Calculated properties

Formula; Space group; Method; Log moment slope with log volume; Hydrostatic bulk modulus [GPa]
orthorhombic La3Ir; Pnma, #62; r²SCAN; 2.42; 36.9